Within r2SCAN+rVV10, FrLiMgS2 (I-4m2, tetragonal) is found to have an electron mass (in the ab plane) of 0.47 m_e and an electron mass (along c) of 0.39 m_e.